1. ZnAgAu₂ [#123]: DFT-PBEsol volume of the unit cell 64.18 Å³, number of atoms in the cell 4